At the DFT (r2SCAN) level, Bi2Al4O9 in Pbam shows a thermal pressure at 300 K (a) of 1.2 MPa/K, a thermal pressure at 300 K (b) of 1.9 MPa/K and a thermal pressure at 300 K (c) of 1.8 MPa/K.
According to DFT (r2SCAN), Nb3Si2 in P4/mbm, tetragonal has a thermal pressure at 300 K (a) of 4.2 MPa/K, a thermal pressure at 300 K (b) of 4.2 MPa/K and a thermal pressure at 300 K (c) of 3.4 MPa/K.
According to DFT (r2SCAN), chalcopyrite BeSnAs2 in I-42d, tetragonal has a thermal pressure at 300 K (a) of 1.3 MPa/K, a thermal pressure at 300 K (b) of 1.3 MPa/K and a thermal pressure at 300 K (c) of 1.3 MPa/K.
At the DFT (r2SCAN) level, Ag3O in P-31m, trigonal shows a thermal pressure at 300 K (a) of 5.2 MPa/K, a thermal pressure at 300 K (b) of 5.2 MPa/K and a thermal pressure at 300 K (c) of 5.1 MPa/K.